{"formula": "Cr2O14SbTaY4", "sg": "C2/m, monoclinic", "xc": "a learned potential, quasi-harmonic to first order, at constant pressure, on a structure that the potential relaxed and DFT didn't", "constant-pressure heat capacity at 300 K from a machine-learning potential [J/(mol K)]": 420}
{"formula": "ordered Hf0.75Zr0.25N", "sg": "Pm-3m, cubic", "xc": "a learned potential, quasi-harmonic to first order, at constant pressure, on a structure that the potential relaxed and DFT didn't", "constant-pressure heat capacity at 300 K from a machine-learning potential [J/(mol K)]": 39.6}
{"formula": "Ag2InZn", "sg": "Pmmn, orthorhombic", "xc": "a learned potential, quasi-harmonic to first order, at constant pressure, on a structure that the potential relaxed and DFT didn't", "constant-pressure heat capacity at 300 K from a machine-learning potential [J/(mol K)]": 102.8}
{"formula": "Ag2SnTe3", "sg": "Immm", "xc": "a learned potential, quasi-harmonic to first order, at constant pressure, without any electrons' part, on a structure that the potential relaxed and DFT didn't", "constant-pressure heat capacity at 300 K from a machine-learning potential [J/(mol K)]": 154.8}
{"formula": "B2O3-I", "experiment": "heat capacity 62.93 J/(mol K) (α (hexagonal), single crystal)", "xc": "a learned potential, quasi-harmonic to first order, at constant pressure, on a structure that the potential relaxed and DFT didn't", "constant-pressure heat capacity at 300 K from a machine-learning potential [J/(mol K)]": 62.0}
{"formula": "Ga3S6Sc", "sg": "P-31c, trigonal", "xc": "a learned potential, quasi-harmonic to first order, at constant pressure, without any electrons' part, on a structure that the potential relaxed and DFT didn't", "constant-pressure heat capacity at 300 K from a machine-learning potential [J/(mol K)]": 222}
{"formula": "Al2BeN4Si", "sg": "Pc, monoclinic", "xc": "a learned potential, quasi-harmonic to first order, at constant pressure, on a structure that the potential relaxed and DFT didn't", "constant-pressure heat capacity at 300 K from a machine-learning potential [J/(mol K)]": 111.2}
{"formula": "Be8Mg2S3Se7", "sg": "P-4m2, tetragonal", "xc": "a learned potential, quasi-harmonic to first order, at constant pressure, without any electrons' part, on a structure that the potential relaxed and DFT didn't", "constant-pressure heat capacity at 300 K from a machine-learning potential [J/(mol K)]": 400}
{"formula": "N12W3Y2Zr3", "sg": "I41/acd, tetragonal", "xc": "a learned potential, quasi-harmonic to first order, at constant pressure, without any electrons' part, on a structure that the potential relaxed and DFT didn't", "constant-pressure heat capacity at 300 K from a machine-learning potential [J/(mol K)]": 370}
{"formula": "V3Ni7", "sg": "C2/m", "xc": "a learned potential, quasi-harmonic to first order, at constant pressure, without any electrons' part, on a structure that the potential relaxed and DFT didn't", "constant-pressure heat capacity at 300 K from a machine-learning potential [J/(mol K)]": 233}
{"formula": "MgO2Ti", "sg": "P63/mmc, hexagonal", "xc": "a learned potential, quasi-harmonic to first order, at constant pressure, without any electrons' part, on a structure that the potential relaxed and DFT didn't", "constant-pressure heat capacity at 300 K from a machine-learning potential [J/(mol K)]": 73.2}
{"formula": "Pm3Pd20As6", "sg": "Fm-3m", "xc": "a learned potential, quasi-harmonic to first order, at constant pressure, on a structure that the potential relaxed and DFT didn't", "constant-pressure heat capacity at 300 K from a machine-learning potential [J/(mol K)]": 713}
{"formula": "rock-salt LaSb", "sg": "Fm-3m", "xc": "a learned potential, quasi-harmonic to first order, at constant pressure, without any electrons' part, on a structure that the potential relaxed and DFT didn't", "constant-pressure heat capacity at 300 K from a machine-learning potential [J/(mol K)]": 49.4}
{"formula": "Cu3Ni3Ti2", "sg": "R32, rhombohedral", "xc": "a learned potential, quasi-harmonic to first order, at constant pressure, without any electrons' part, on a structure that the potential relaxed and DFT didn't", "constant-pressure heat capacity at 300 K from a machine-learning potential [J/(mol K)]": 188.0}
{"formula": "Al2LaSi2", "sg": "P-3m1, trigonal", "xc": "a learned potential, quasi-harmonic to first order, at constant pressure, on a structure that the potential relaxed and DFT didn't", "constant-pressure heat capacity at 300 K from a machine-learning potential [J/(mol K)]": 112.0}
{"formula": "Cu3GaO6Y2", "sg": "C2/m, monoclinic", "xc": "a learned potential, quasi-harmonic to first order, at constant pressure, without any electrons' part, on a structure that the potential relaxed and DFT didn't", "constant-pressure heat capacity at 300 K from a machine-learning potential [J/(mol K)]": 240}
{"formula": "B2O6TlY", "sg": "R-3, rhombohedral", "xc": "a learned potential, quasi-harmonic to first order, at constant pressure, on a structure that the potential relaxed and DFT didn't", "constant-pressure heat capacity at 300 K from a machine-learning potential [J/(mol K)]": 163}
{"formula": "N4OTi4", "sg": "I4/m, tetragonal", "xc": "a learned potential, quasi-harmonic to first order, at constant pressure, without any electrons' part, on a structure that the potential relaxed and DFT didn't", "constant-pressure heat capacity at 300 K from a machine-learning potential [J/(mol K)]": 162.9}
{"formula": "Rb6SrF8", "sg": "Fm-3m", "xc": "a learned potential, quasi-harmonic to first order, at constant pressure, on a structure that the potential relaxed and DFT didn't", "constant-pressure heat capacity at 300 K from a machine-learning potential [J/(mol K)]": 368}
{"formula": "chalcopyrite AlCuS2", "sg": "I-42d, tetragonal", "xc": "a learned potential, quasi-harmonic to first order, at constant pressure, without any electrons' part, on a structure that the potential relaxed and DFT didn't", "constant-pressure heat capacity at 300 K from a machine-learning potential [J/(mol K)]": 86.4}
{"formula": "Ba2MnTe3", "sg": "Pnma, orthorhombic", "xc": "a learned potential, quasi-harmonic to first order, at constant pressure, without any electrons' part, on a structure that the potential relaxed and DFT didn't", "constant-pressure heat capacity at 300 K from a machine-learning potential [J/(mol K)]": 149.4}
{"formula": "Ag2Al2STe3", "sg": "C2, monoclinic", "xc": "a learned potential, quasi-harmonic to first order, at constant pressure, without any electrons' part, on a structure that the potential relaxed and DFT didn't", "constant-pressure heat capacity at 300 K from a machine-learning potential [J/(mol K)]": 185.6}
{"formula": "Ca4O19Re6", "sg": "I23, cubic", "xc": "a learned potential, quasi-harmonic to first order, at constant pressure, without any electrons' part, on a structure that the potential relaxed and DFT didn't", "constant-pressure heat capacity at 300 K from a machine-learning potential [J/(mol K)]": 557}
{"formula": "Cs2F6KSc", "sg": "Fm-3m, cubic", "xc": "a learned potential, quasi-harmonic to first order, at constant pressure, on a structure that the potential relaxed and DFT didn't", "constant-pressure heat capacity at 300 K from a machine-learning potential [J/(mol K)]": 233}
{"formula": "Ba2IrMgO6", "sg": "Fm-3m, cubic", "xc": "a learned potential, quasi-harmonic to first order, at constant pressure, on a structure that the potential relaxed and DFT didn't", "constant-pressure heat capacity at 300 K from a machine-learning potential [J/(mol K)]": 203}